potassium gallium titanium oxide K₂Ga₂Ti₃O₁₀ (R3, No. 146) / DFT-r2SCAN / unit cell volume (hexagonal axes, Z = 3) 618.6 Å³
HfTi3V8N4 (I4mm) / PET-OMat-S (machine-learned potential) / unit cell volume 388.0 Å³ / number of formula units Z 2
CoGa3 (P42/mnm) / revTPSS / unit cell volume 240.5 Å³ / number of atoms in the cell 16
ScMnNi3Cu3 (R3) / DFT-r2SCAN / unit cell volume (hexagonal axes, Z = 3) 306.8 Å³ / volume per atom 12.78 Å³
ZnSi₂Bi₂ (P1, No. 1) / r2SCAN+rVV10 / unit cell volume (Z = 16) 2024 Å³
tantalum molybdenum carbide TaMo₂C (P6₃/mmc, No. 194) / DFT-r2SCAN / unit cell volume (Z = 2) 112.4 Å³ / volume per atom 14.05 Å³
AgCuZnTiSe4 (I-4) / HSE12 / unit cell volume 380.8 Å³ / number of atoms in the cell 16 / volume per atom 23.80 Å³
Mo2WTiSi4 (Pmm2) / MACE-MPA-0 (machine-learned potential) (remark: doubtful: it relaxed to a cell whose proportions differ from the given one's by over 8%) / unit cell volume 121.3 Å³ / number of formula units Z 1